DFT results

DFT (r2SCAN) run on half-Heusler TiIrSb finished: Fröhlich α (electrons) = 0.351, conduction-band polaron binding energy = 11 meV, electron effective mass including polaronic renormalisation = 0.70 m₀, hole Fröhlich parameter αh = 0.434, hole polaron binding energy = 14 meV, h⁺ polaron eff. mass = 1.0 m₀
DFT (r2SCAN) run on Sr2Si5N8 (Pmn21), T/K = 600 finished: third- to second-order force ratio F3/F2 in percent at classical thermal displacements = 17, percentage contribution of four-phonon processes to the scattering of heat-carrying phonons = 18, off-diagonal contribution to lattice thermal conductivity in percent = 37
hybrid DFT (HSE06) run on magnesium germanium nitride (I-42d), Ni incorporated on the Mg sublattice finished: (+1/0) donor level above the valence band = 0.79 eV, donor ionization energy (+1/0) = 3.17 eV, acceptor ionization energy (0/−1) = 3.46 eV, (0/−1) acceptor level below the conduction band = 0.50 eV
r²SCAN+U run on SrCoRhO6 (P1) finished: principal EFG component Vzz at the Sr site = -6.37 ×10²¹ V/m², asymmetry parameter of the electric field gradient at Sr = 0.21, Sr quadrupolar coupling constant CQ (absolute value) = 47.0 MHz, highest NQR transition frequency for Sr = 7.80 MHz, principal EFG component Vzz at the Co site = -13.4 ×10²¹ V/m², asymmetry parameter of the electric field gradient at Co = 0.04
DFT (r2SCAN) run on La5Rh2Sb (I4/mcm) finished: logarithmic derivative of the magnetic moment with respect to volume = 3.18, inverse volume compressibility = 52.5 GPa
r²SCAN+rVV10 run on InPSe3S (P1) finished: m*h (20° off [011]) = 0.57 m₀, effective mass of holes at 21° to the a-axis = 0.70 m₀, m*h (6° off [1−11]) = 1.7 m₀
r²SCAN shifted to the HSE06 gap run on SiPN3 (P21) finished: refractive index at 589 nm for light polarized at 8° to a = 1.93, real part of the refractive index for E ∥ b at 589 nm = 1.95, n(589 nm) nearly ⊥ ab = 2.03
r²SCAN+rVV10 with HSE06 band edges run on ScAlN2(010) [Pmc21] [wurtzite (10-10)] deposited on CaO(100) [Fm-3m] finished: Ev(ScAlN2) - Ev(CaO) = 1.44 eV, Ec(ScAlN2) - Ec(CaO) = 0.343 eV
DFT (r2SCAN) run on FeAu2 (I4/mmm) finished: volume-specific absorption cross-section σ_abs/V of a small sphere in H₂O (400–700 nm) = 19 μm²/μm³, volume-specific absorption cross-section σ_abs/V of a small sphere in H₂O (700–1350 nm) = 3.9 μm²/μm³
r²SCAN+rVV10 run on SrLa2As3 (P-3m1) finished: absorptive part ε2 of the interband dielectric function averaged from 800 to 2500 nm = 11
DFT (r2SCAN) run on CeZn2 (Imma) finished: unscreened plasma frequency = 2.66 eV, root-mean-square Fermi velocity = 2.35 ×10⁵ m/s, bulk resistivity × electron mean free path = 18.2 ×10⁻¹⁶ Ω m², lowest free-carrier plasma energy = 2.57 eV, maximum plasma energy ħω_p = 2.71 eV, ρλ product along the best axis = 17.4 ×10⁻¹⁶ Ω m²
DFT (r2SCAN) run on Fe2Ni5Zn (I4/mmm) finished: net spin moment = 1.03 μB per atom
DFT (r2SCAN) run on Hf5ZrFe6 (Cmmm) finished: V/N = 15.5 A^3/atom
r²SCAN+rVV10 run on C16H24CdN8O8 (P-1) finished: O–H nearest-neighbor distance = 0.98 angstrom, N–H nearest-neighbor distance = 1.04 angstrom, C–H nearest-neighbor distance = 1.08 angstrom, C–O nearest-neighbor distance = 1.25 angstrom, C–N nearest-neighbor distance = 1.33 angstrom, Cd–N nearest-neighbor distance = 2.32 angstrom
DFT (r2SCAN) run on MgPd2Zn (Cmmm) finished: bulk resistivity at room temperature = 4.7 μΩ·cm
r²SCAN with HSE06 band edges run on MgZnSeS (R3m), F on S's site, in the growth that favours it most (remark: further charges may be stable) finished: charge-state +1 formation energy (EF at the VB maximum) = -0.28 eV, charge-state 0 formation energy (EF at the VB maximum) = 2.25 eV, charge-state -1 formation energy (EF at the VB maximum) = 4.67 eV